{"compound": "CdNa2GeO4", "space_group": "Pc", "method": "DFT (r2SCAN)", "total magnetic moment [μB per formula unit]": 0.00}
{"compound": "InTeCl", "space_group": "Pmn2_1", "method": "HSE06+D3", "net moment [μB/formula unit]": 0.00}